Simulation summary

At the r2SCAN+rVV10 with HSE06 band edges level, 1L-YOI/1L-MoSeTe shows a conduction band lineup (YOI measured from MoSeTe) of 0.951 eV.
According to r2SCAN+rVV10 with HSE06 band edges, 1L-WSeTe/1L-MoSe₂ has a conduction band lineup (WSeTe measured from MoSe₂) of 0.571 eV.